Calculated properties

crystal	space group	theory	result
Ga₄Se₃S	Cm	r2SCAN+D3(BJ)	cell volume V 380.5 Å³; number of formula units Z 2
PbIBr	P4/nmm	SevenNet-l3i5 (machine-learned potential)	cell volume V 231.1 Å³; number of atoms in the cell 6; volume per atom 38.52 Å³
TiCu₃LiSe₄	P4̄3m	WC	cell volume V 182.2 Å³; number of formula units Z 1
Ge₂SeS	Pmc2₁	r2SCAN+rVV10	cell volume V 179.1 Å³; number of formula units Z 2
rock-salt AlAs	-	rSCAN	cell volume V 145.4 Å³; number of atoms in the cell 8
open-framework Si (Si24)	-	r²SCAN	cell volume V 519.6 Å³; number of atoms in the cell 24
SnScIO₆	P312	WC	cell volume V (Z = 1) 113.4 Å³
Ta₄Sr₅O₁₅	P3̄m1	HSE06	cell volume V 321.0 Å³; number of atoms in the cell 24
Hg₄SSe₃	P3m1	PBEsol	cell volume V 225.6 Å³; number of formula units Z 1
VGaO₄	C2/m	r2SCAN+rVV10	cell volume V (Z = 4) 269.2 Å³
BaGa2B2O7	Cmcm	HSE06	cell volume V 599.3 Å³; number of atoms in the cell 48
L10 AuCu	P4/mmm	EAM (force field)	cell volume V 28.22 Å³; number of atoms in the cell 2